Calculated properties

r2SCAN+rVV10 predicts that Bi3IrS6 (#11) has an elastic stiffness C44 of 28.8 GPa, an elastic stiffness C55 of 6.4 GPa, an elastic stiffness C66 of 11.2 GPa, an elastic stiffness C15 of -0.4 GPa, an elastic stiffness C25 of -0.8 GPa and an elastic stiffness C35 of -3.1 GPa.